compound, space group, system, functional, acceptor level above the VBM [eV], depth ΔE of the deepest defect level from the closer of Ec and Ev [eV]
Gd2S3-type Y₂O₃, Pnma, Oᵢ defect, "r2SCAN, against HSE06's band edges", 1.71, 1.71